Simulation summary

r²SCAN+rVV10 predicts that SnTaO4 (I-42m) has a net magnetic moment per formula unit of 0.00 μB.

DFT (r2SCAN) gives Sn9As6OS2 (P31m) a net moment per formula unit of 0.00 μB.